DFT (r2SCAN) gives CaCuP in P63/mmc, hexagonal a density of 4.07 g/cm³, an energy above competing phases of -131 meV/atom and a cohesive energy of 4.12 eV/atom.